{"formula": "SrAg", "sg": "#62", "xc": "r2SCAN meta-GGA", "volume of the unit cell (Z = 8) [Å³]": 505.8}
{"formula": "SnHf2TiO8", "sg": "P3m1", "xc": "DFT (PBEsol)", "conventional cell volume [Å³]": 336.8, "number of atoms in the cell": 12}
{"formula": "ZnHfMoO₆", "sg": "#60", "xc": "r2SCAN meta-GGA", "unit cell volume [Å³]": 410.4, "number of formula units Z": 4}
{"formula": "Hf₃ZrP₃O", "sg": "#74", "xc": "MACE-MPA-0 (machine-learned potential)", "unit cell volume [Å³]": 527.4, "number of atoms in the cell": 32}
{"formula": "RhVOF₄", "sg": "#9", "xc": "r2SCAN+U", "cell volume (Z = 20) [Å³]": 1628, "volume per atom [Å³]": 11.63}
{"formula": "CdHgC₄N₄S₄", "sg": "#82", "xc": "r2SCAN meta-GGA", "unit cell volume [Å³]": 573.0, "number of formula units Z": 2, "volume per atom [Å³]": 20.47}
{"formula": "Sc₂IrAl", "sg": "#225", "xc": "DFT (PBE)", "unit cell volume (Z = 4) [Å³]": 287.0}
{"formula": "SrAlZn₂Ga", "sg": "#44", "xc": "DFT (PBEsol)", "volume of the unit cell [Å³]": 197.6, "number of atoms in the cell": 10, "volume per atom [Å³]": 19.76}
{"formula": "lautite (CuAsS)", "sg": "#62", "xc": "DFT (PBEsol)", "conventional cell volume [Å³]": 226.7, "number of formula units Z": 4}
{"formula": "Ca₄TiN₄", "sg": "#2", "xc": "r2SCAN meta-GGA", "unit cell volume (Z = 2) [Å³]": 282.1, "volume per atom [Å³]": 15.67}
{"formula": "HgZn4Se4Te", "sg": "Imm2", "xc": "PET-OMAD-S (machine-learned potential)", "unit-cell volume [Å³]": 493.2, "number of formula units Z": 2, "volume per atom [Å³]": 24.66}
{"formula": "La2MgGa3Al4", "sg": "P-4m2", "xc": "r2SCAN meta-GGA", "volume of the unit cell (10 atoms) [Å³]": 211.2, "volume per atom [Å³]": 21.12}
{"formula": "rutile hafnium(IV) oxide", "xc": "MACE-MPA-0+D3(BJ) (machine-learned potential)", "volume of the conventional unit cell [Å³]": 75.44, "number of atoms in the cell": 6}
{"formula": "GeBiTe₃", "sg": "#11", "xc": "r2SCAN+rVV10", "volume of the unit cell [Å³]": 311.1, "number of formula units Z": 2, "volume per atom [Å³]": 31.11}
{"formula": "KB3O5", "sg": "P21/c", "xc": "BEEF-vdW", "cell volume V [Å³]": 1361, "number of atoms in the cell": 108}
{"formula": "Nb5W3", "sg": "R32", "xc": "r2SCAN meta-GGA", "unit-cell volume (hexagonal axes, Z = 3) [Å³]": 421.8, "volume per atom [Å³]": 17.58}